Simulation summary

With HSE06 hybrid DFT, we obtain for Li2ThS3 [C2/m] a calculated band gap of 3.37 eV. Calculations on tetragonal Hf3ZrIr4Sb4 [P-42m] with GGA-PBEsol yield a calculated band gap of 0.00 eV.